r2SCAN meta-GGA run on RhPd2Ga8 (C2/m) finished: nearest-neighbour Ga–Ga distance = 2.47 Å, NN Rh–Ga separation = 2.48 Å, NN Pd–Ga separation = 2.61 Å